Computed values

TiPdIn in P63/mmc, #194; DFT (r2SCAN); largest magnetic moment from the spin density integrated over an atomic sphere 0.58 μB
La3LuRu4Sn2 in Amm2, #38, keeping the La3LuNi4Sn2 lattice; DFT-PBEsol; electronic DOS in a window of about ±0.2 eV centered on the Fermi energy 0.903 states/eV per atom
ordered LaAs0.5Sb0.375P0.125 in I4/mmm, #139, uniaxial strain ε = +3% along [001]; PBE0; calculated E_gap 0.43 eV
amorphous Sn0.6Hf0.4O2 on 4H-SiC; r2SCAN with hybrid band edges (remark: a learned potential made the glass); Ev(4H-SiC) - Ev(Sn0.6Hf0.4O2) 2.087 eV
Sc2CoB6 in Pbam, #55; DFT (r2SCAN); shear modulus μ 189 GPa; Young's modulus 434 GPa; Poisson's ratio σ 0.15; crystal density 4.34 g cm⁻³; bulk modulus 203 GPa; universal elastic anisotropy index 0.20
β-Al1.5In0.25Ga0.25O3–β-(AlxGa1−x)2O3 (x = 0.375) heterointerface, coherently strained to (−201)-oriented β-Ga2O3; a dielectric-dependent hybrid + SOC (remark: this method failed a lab check: barrier for holes); Ev(β-Al1.5In0.25Ga0.25O3) - Ev(β-Al0.75Ga1.25O3) -0.078 eV
ordered Cd0.6Zn0.4S in R3m, #160; PET-OMat-S (machine-learned potential); E_form -0.69 eV/atom
P-4m2 InGaAs2(100) [zincblende (110)] on I-42d AgInSe2(110); r2SCAN+rVV10; separation work 1.18 J/m2; smallest atom-to-atom distance between the two slabs 2.45 angstrom; interfacial dipole step Δ_dip -0.14 eV
SrAl2SiO3N2 in P212121, #19, evaluated at temperature T = 300 K; DFT (r2SCAN); upper cut-off frequency enclosing 50% of the integrated spectral thermal conductivity κ(ω) for 100 nm grains 120 cm⁻¹; upper cut-off frequency enclosing 90% of the integrated spectral thermal conductivity κ(ω) for 100 nm grains 519 cm⁻¹
MgFeAs in P4/nmm, #129; DFT (r2SCAN); shear modulus μ 55 GPa; Young's modulus 138 GPa
BiSn4Te7 in P-3m1; r2SCAN+rVV10; plasma frequency ωp 2.39 eV; √⟨v_F²⟩ 4.33 ×10⁵ m/s; interconnect figure of merit ρλ 40.0 ×10⁻¹⁶ Ω m²; smallest intraband plasma frequency 1.86 eV; largest principal plasma frequency 2.62 eV; figure of merit ρλ along the optimal transport axis 34.7 ×10⁻¹⁶ Ω m²
AlGaN2 (100) [wurtzite (11-20)]/trigonal SiO2 (10-10) heterojunction; r2SCAN+rVV10 with HSE06 band edges; Ev(AlGaN2) - Ev(SiO2) 2.78 eV; Ec(AlGaN2) - Ec(SiO2) -0.695 eV
YRu2P2 in I4/mmm, #139; PET-OMat-S (machine-learned potential) (remark: without LO-TO splitting); highest optical phonon frequency at Γ 410 cm⁻¹
Zr3O in P6322, #182, evaluated at temperature T = 600 K; DFT (r2SCAN); cubic-to-harmonic force ratio in percent at classical thermal displacements 20; percent 4-phonon contribution to τ⁻¹ of heat-carrying phonons 7; coherence contribution to lattice thermal conductivity in percent 2
Sc3MgRu2 in P4/mmm, #123, (001)-oriented surface, terminated by Sc over Ru; DFT (r2SCAN); electron work function 2.97 eV
MgCdSnSe2S in Cm, #8; DFT-PBEsol; mean atomic volume 22.2 A^3/atom
BaCaMgCl6 in P-31c, #163; r2SCAN+rVV10 shifted to the HSE06 gap; zero-frequency electronic refractive index 1.66; high-frequency dielectric constant 2.76; optical constant n at 589 nm 1.68; long-wavelength Δn 0.009; birefringence Δn at 589 nm 0.010; Abbe's number 47
Mn3Ag5 in P2/m; DFT-PBEsol; electronic DOS in a window of about ±0.4 eV centered on the Fermi energy 0.743 states/eV per atom; modulus of rigidity (Hill average) 36.01 GPa; modulus of elasticity (Hill average) 97.45 GPa; max. atomic spin moment ms 3.986 μB; Hill-averaged Poisson ratio 0.353; longitudinal sound velocity vl (polycrystalline) 4.132 km/s
InVO4 (indium orthovanadate) in Cmcm, #63, uniaxial strain ε = -0.8% along [100]; DFT (r2SCAN); lowest ω_opt(Γ) (< 0 if imaginary) 107.8 cm⁻¹; ⟨ε∞⟩ 3.858; isotropically averaged refractive index n(λ → ∞) 1.964
La3CBr5 in C2/c, #15; r2SCAN+rVV10; VB1–VB2 splitting 0.00 eV
NaTaN2 in I-42d, #122; DFT (r2SCAN); K0 72 GPa
KInSnCl6 in P312, #149; r2SCAN+rVV10; density of states effective mass for electrons 0.99 m₀; Nc at 300 K 2.5e+19 per cm³; E_CB2 − E_CB1 0.89 eV; effective mass of a hole (m*h) 5.6 m₀; density of states effective mass of holes 7.5 m₀; NV (300 K) 5.2e+20 per cm³
RuCoCu, (10-10)-oriented film, thickness ~9 Å, Ni replacing the outermost Cu atoms; hybrid DFT (HSE06) (remark: doubtful); electron work function 4.27 eV
EuAuGe in Imm2; DFT-PBEsol; current-weighted MFP at 300 K 8.1 nm; net majority-spin polarisation of the electric current 2 %